CuTiHf in P4/nmm by r2SCAN -> incompressibility 129 GPa
Pd6NbTi in P4/mmm by r2SCAN -> average net Bader charge per Ti atom 1.53 e, average net Bader charge per Nb atom 1.45 e, average net Bader charge per Pd atom -0.50 e
CrAs in I41md by PBEsol+DMFT -> largest persistent d-electron local moment in the paramagnet 2.941 μ_B, largest equal-time local magnetic moment of any d shell 3.324 μ_B
Pt8VNb3 in Immm by LAK (remark: doubtful: it includes the strain energy of another functional's geometry) -> formation energy from the elements -0.67 eV/atom
CsTi9C6O6 in C2/m by r2SCAN -> formation energy from the elements -1.94 eV/atom
CsMgBr3 (caesium magnesium bromide) in P6_3/mmc by r2SCAN+rVV10 -> incompressibility 18 GPa
IrGe (101) (Pnma)/GeTe (111) (Fm-3m) interface by r2SCAN+rVV10 (remark: this method failed a lab check: work of separation) -> work of separation 1.72 J/m²
ZnAu3Ag4 in Immm by r2SCAN -> real part ε1 of the complex permittivity for 633 nm light -17, ε2 at 633 nm 2.8
KNbO3 (potassium metaniobate) in Amm2, substitutional Mo on the Nb site (MoNb), on 1 of 6 sublattice sites by r2SCAN+D3(BJ)-ATM (remark: doubtful: the cell isn't fully relaxed) -> substitution energy 3.17 eV
MgO (100) (Fm-3m)/CdS (100) (F-43m) heterojunction by r2SCAN+rVV10 with HSE06 band edges -> valence band lineup (MgO measured from CdS) -0.711 eV, conduction band lineup (MgO measured from CdS) 3.87 eV
H3OPF6 in P-1 by r2SCAN+rVV10 -> electron density-of-states effective mass 0.59 m_e, effective conduction band density of states (300 K) 1.1e+19 cm⁻³, energy separation to the next conduction band 2.19 eV, hole effective mass mh* 13 m_e, hole density-of-states effective mass 12 m_e, effective density of states in the valence band at 300 K 1.1e+21 cm⁻³
BaCrO4 (barium chromate(VI)) in P2_1/c by r2SCAN -> incompressibility 54 GPa [observed: BaCrO4 (Pnma): bulk modulus 53 GPa]
SnULi2Se4 in P2/m by r2SCAN -> Sn-site Vzz 1.05 ×10²¹ V/m², EFG asymmetry parameter η at the Sn site 0.36
Ni2Ca2O5 in Pbam by HSE06 -> computed band-gap energy 0.00 eV
La2Pd3AgGe4 in P-4m2 by r2SCAN -> La-site Vzz 3.78 ×10²¹ V/m², EFG asymmetry parameter η at the La site 0.37, size of the La NMR quadrupolar coupling CQ 18.8 MHz, frequency of the uppermost La NQR line 3.98 MHz, Ag-site Vzz -0.71 ×10²¹ V/m², EFG asymmetry parameter η at the Ag site 0.00
Ba3AlF9 in Pnma by r2SCAN -> net magnetic moment μ 0.00 μB/atom
SnIrCo2 in P2_1/m by r2SCAN -> mass per unit volume 12.59 g/cm³, E_compound − E_competing phases 223 meV/atom, atomisation energy per atom 4.86 eV/atom, density of states at the Fermi energy 0.46 per eV per atom
amorphous B0.529N0.471:H (15 at.% H, density 2.411 g/cm³) by r2SCAN+rVV10 (remark: a learned potential made the glass; this method failed its lab check; its conductivities tend to be low) -> Allen-Feldman thermal conductivity at 300 K 1.52 W/m-K, Dth at 300 K 0.694 mm²/s
Ni2FeV in P4/mmm by r2SCAN -> net magnetic moment μ 0.22 μB/atom
AgAuIn2O4 in P-6m2, at 600 K by r2SCAN -> wavenumber below which vibrational modes carry 50% of the heat current 50 cm-1, wavenumber below which vibrational modes carry 90% of the heat current 172 cm-1
Ni3Sc2Ge in R-3m by r2SCAN -> interband part of Im ε(ω) at a photon energy of 0.5 eV 88, interband part of Im ε(ω) at a photon energy of 0.75 eV 53, interband part of Im ε(ω) at a photon energy of 1 eV 31, interband part of Im ε(ω) at a photon energy of 1.25 eV 26, interband part of Im ε(ω) at a photon energy of 1.5 eV 24, interband part of Im ε(ω) at a photon energy of 2 eV 16
SnZnP14 in Pnma by r2SCAN + spin-orbit coupling (remark: The undoped crystal's own electrons and holes change the coefficient by 10 μV/K or more up to 10¹⁸ per cm³ at 900 K, and the second set's often at heavier doping and lower temperature too. Those values hang on the gap, and on giving electrons and holes the same relaxation time. r2SCAN usually makes a gap too narrow. In the DFT code and without spin-orbit coupling, HSE06 gives these bands a gap of 1.88 eV) -> σaa/τ at zero doping and T = 900 K 0.00072 ×10¹⁸ per Ω m s, intrinsic electrical conductivity in the b direction divided by the relaxation time at 900 K 0.0035 ×10¹⁸ per Ω m s, ratio of c-axis electrical conductivity to relaxation time at 900 K without doping 0.0013 ×10¹⁸ per Ω m s
AlHgAgF6 in P-31c by r2SCAN -> mean atomic volume 14.0 A^3/atom
CoGe2 (cobalt digermanide) in P4_2/mnm, +3% isotropic strain within the (001) plane by AM05 -> mean atomic volume 16.7 A^3/atom
C9H9NO2 in P-1 by r2SCAN+rVV10 -> G-modulus 5.9 GPa, E-modulus 15.4 GPa, lateral contraction ratio ν 0.30, mass per unit volume 1.48 g/cm³, bulk modulus (K) 11.6 GPa, universal anisotropic index 5.3
MoZrMgO6 in P4_2nm by r2SCAN -> distance to the convex hull 105 meV/atom, atomisation energy per atom 6.15 eV/atom, mass per unit volume 4.90 g/cm³
CaLi2OTe in P4/mmm by MS-PBEl -> harmonic mean of the directional hole effective masses 0.629 m_e
Pb2PdBr6 in P21/c, at 300 K by r2SCAN+rVV10 -> phonon thermal conductivity in the a direction inside one 100 nm grain 0.38 W/m-K, b-axis κph within one 100 nm crystallite 0.35 W/m-K, intragranular κ_lat along the c axis (grain size 100 nm) 0.36 W/m-K
AgSbS2 in Fdd2 by r2SCAN -> distance to the convex hull 39 meV/atom, atomisation energy per atom 3.06 eV/atom, mass per unit volume 5.50 g/cm³, SOC-corrected formation energy -0.217 eV/atom [observed: AgSbS2 (miargyrite, C2/c): density 5.26 g/cm³; AgSbS2 (phase not stated): formation enthalpy -103 kJ/mol, or -0.267 eV/atom (298 K, EMF)]
AgPtPd2 in P4/mmm by PBEsol -> shear modulus (VRH average) 63.14 GPa, VRH Young's modulus 171.4 GPa, elastic tensor component C11 256.1 GPa, elastic tensor component C12 154.4 GPa, elastic tensor component C13 183.4 GPa, elastic tensor component C33 245.0 GPa
Al2Rh4NiMg in P4/mmm by r2SCAN -> local magnetic moment on Ni 1.19 μ_B, local magnetic moment on Rh 0.33 μ_B
Zn17Pr2 in R-3m by r2SCAN -> G-modulus 62.3 GPa, E-modulus 152 GPa, lateral contraction ratio ν 0.22, mass per unit volume 7.61 g/cm³, bulk modulus (K) 90.7 GPa, universal anisotropic index 0.03